Simulation summary

Formula	Space group	Theory	Remark	Result
Mg2Sc2Mn	I4/mmm	DFT (PBEsol)	another spin order may be lower	magnetic moment 0.84 μB per formula unit
Au1 Pd6 Rh1	#123	r2SCAN meta-GGA	-	total magnetic moment per formula unit 3.62 μB